crystal, space group, method, remark, density of states within about 0.4 eV of the Fermi energy [states/eV per atom]
Mg4AgPt3Sb4, No. 215, HSE06, doubtful, 0.315